{"formula": "wolframite-type MgWO4", "sg": "P2/c", "case": "Co substituting for W, 25% Co", "xc": "r²SCAN+rVV10", "calculated highest occupied to lowest unoccupied eigenvalue gap [eV]": 0.565}
{"formula": "wurtzite-derived magnesium germanium nitride", "case": "vanadium replacing magnesium, 1/8 substitution", "xc": "DSH", "calculated highest occupied to lowest unoccupied eigenvalue gap [eV]": 2.618, "total spin moment per cell [Bohr magnetons]": 3, "largest local magnetic moment (spin contribution) [Bohr magnetons]": 2.616}
{"formula": "monoclinic FePSe", "sg": "P21/c, monoclinic", "case": "neutral phosphorus vacancy, simulation box of 48 atoms", "xc": "TM", "remark": "doubtful: the cells may differ in a second way, such as a distortion that only some of them made, so their differences needn't come from the stated change", "calculated highest occupied to lowest unoccupied eigenvalue gap [eV]": 0.183}
{"formula": "rhombohedral lithium hexafluoroantimonate", "sg": "R-3, rhombohedral", "case": "mercury replacing lithium, 1/4 substitution", "xc": "r2SCAN meta-GGA", "remark": "doubtful", "calculated highest occupied to lowest unoccupied eigenvalue gap [eV]": 0.276}
{"formula": "tetragonal Rb4HfTe4", "sg": "I-42m, tetragonal", "case": "phosphorus replacing tellurium, 1/16 substitution", "xc": "DSH", "calculated highest occupied to lowest unoccupied eigenvalue gap [eV]": 2.198, "total spin moment per cell [Bohr magnetons]": 1, "largest local magnetic moment (spin contribution) [Bohr magnetons]": 0.455}
{"formula": "triclinic In5AlP4Sb2", "sg": "P1, triclinic", "case": "arsenic replacing phosphorus (site 2 of 4), 1/8 substitution", "xc": "SG4", "calculated highest occupied to lowest unoccupied eigenvalue gap [eV]": 0.141}
{"formula": "orthorhombic chromium diarsenide", "sg": "Pnn2, orthorhombic", "xc": "HSE06 hybrid DFT", "calculated highest occupied to lowest unoccupied eigenvalue gap [eV]": 0.117, "largest local magnetic moment (spin contribution) [Bohr magnetons]": 2.812}
{"formula": "NiTiO3", "sg": "R3c", "case": "N substituting for O, 1 in 24", "xc": "DD-r²SCANH", "remark": "not the ground state", "calculated highest occupied to lowest unoccupied eigenvalue gap [eV]": 1.446, "total spin moment per cell [Bohr magnetons]": 15, "largest local magnetic moment (spin contribution) [Bohr magnetons]": 1.710}